Rb3IrO6 [P4/mnc]
functional: r2SCAN meta-GGA
volume of the unit cell (Z = 2): 370.0 Å³

EuGaSi [P63/mmc]
functional: SevenNet-0 (machine-learned potential)
unit cell volume: 268.8 Å³
number of atoms in the cell: 12

I₄LiTl [No. 82]
functional: r2SCAN+rVV10
unit-cell volume (Z = 2): 478.4 Å³
volume per atom: 39.87 Å³

AgBC₄N₃P [No. 160]
functional: r2SCAN meta-GGA
unit cell volume (hexagonal axes, Z = 3): 611.0 Å³

C₅Ta₂Ti₂V [No. 166]
functional: PET-MAD-S 1.6 (machine-learned potential)
volume of the conventional unit cell (hexagonal axes, 30 atoms): 309.4 Å³

SeTe₄Zn₅ [No. 4]
functional: r2SCAN meta-GGA
unit cell volume: 546.8 Å³
number of atoms in the cell: 20

InGa3P4 [P3m1]
functional: PET-MAD-S 1.6 (machine-learned potential)
unit cell volume (16 atoms): 345.4 Å³
volume per atom: 21.59 Å³

indium arsenate [No. 63]
functional: r2SCAN+rVV10
cell volume V: 308.4 Å³
number of formula units Z: 4
volume per atom: 12.85 Å³

ZrNCl [R-3m]
functional: PET-MAD-S 1.6+D3(BJ) (machine-learned potential)
unit cell volume (hexagonal axes): 312.6 Å³
number of atoms in the cell: 18

AlAs₂B₃P₂ [No. 8]
functional: PET-MAD-S 1.6 (machine-learned potential)
volume of the unit cell (Z = 2): 233.3 Å³

HgNa [No. 166]
functional: DFT (PBEsol)
remark: doubtful: it relaxed to a cell whose proportions differ from the given one's by over 8%
volume of the conventional unit cell (hexagonal axes, Z = 3): 150.8 Å³

Ni₃Pt₂Y [No. 191]
functional: r2SCAN meta-GGA
unit cell volume (6 atoms): 92.04 Å³

PtS₄Sb₂ [No. 14]
functional: r2SCAN+rVV10
cell volume: 327.7 Å³
number of formula units Z: 2

Ba₄CsNb₄O₂₄Rb₃Zr₄ [No. 215]
functional: r2SCAN meta-GGA
unit cell volume (40 atoms): 566.0 Å³
volume per atom: 14.15 Å³

CuPtRh₂ [No. 119]
functional: TM
volume of the conventional unit cell: 108.2 Å³
number of formula units Z: 2
volume per atom: 13.53 Å³

tetraberyllium boride [No. 129]
functional: BEEF-vdW
volume of the conventional unit cell: 78.78 Å³
number of atoms in the cell: 10

BaBeAsH [P3m1]
functional: DFT (PBEsol)
unit-cell volume: 71.38 Å³
number of atoms in the cell: 4

AsCdGaSe [No. 156]
functional: r2SCAN meta-GGA
volume of the unit cell: 101.9 Å³
number of atoms in the cell: 4
volume per atom: 25.48 Å³

Na4InI5 [Immm]
functional: PET-MAD-S 1.6 (machine-learned potential)
unit cell volume: 697.3 Å³
number of atoms in the cell: 20

Al₂MnSi [No. 136]
functional: r2SCAN meta-GGA
volume of the unit cell: 241.9 Å³
number of atoms in the cell: 16
volume per atom: 15.12 Å³

Co₃FeMn₂Si₆ [No. 12]
functional: r2SCAN meta-GGA
unit-cell volume (Z = 2): 247.1 Å³

Sr2P [Fd-3m]
functional: r2SCAN+D3(BJ)
cell volume V (48 atoms): 1981 Å³

AgCu₂Ni₄ [No. 38]
functional: r2SCAN meta-GGA
unit-cell volume: 328.7 Å³
number of atoms in the cell: 28

Rb2CaHf11N16 [P2/m]
functional: r2SCAN meta-GGA
volume of the conventional unit cell: 418.5 Å³
number of formula units Z: 1
volume per atom: 13.95 Å³

In₂Se₂Te₆Zn₅ [No. 8]
functional: DFT (PBEsol)
unit-cell volume: 862.9 Å³
number of formula units Z: 2

hafnium germanate [No. 113]
functional: DFT (PBEsol)
cell volume V (Z = 2): 131.3 Å³

CoO₆Te₂Zn [No. 14]
functional: PBE0
unit cell volume (20 atoms): 243.6 Å³
volume per atom: 12.18 Å³

GeSiSn₂ [No. 5]
functional: HSE06 hybrid DFT
conventional cell volume (16 atoms): 441.4 Å³

GeSn [No. 156]
functional: DFT (PBEsol)
cell volume (8 atoms): 228.6 Å³

Ag₂Ba₃Li₅ [No. 127]
functional: r2SCAN meta-GGA
unit cell volume (Z = 2): 628.8 Å³

BrKO₃ [No. 160]
functional: PET-OMat-S (machine-learned potential)
cell volume (hexagonal axes): 284.0 Å³
number of formula units Z: 3

Cs3AcCl6 [R-3]
functional: DFT (PBE)
conventional cell volume (hexagonal axes): 2840 Å³
number of atoms in the cell: 60